First-principles data

Ti7Ge in P-6m2
functional: r2SCAN meta-GGA
magnetization M: 0.0 μ_B/atom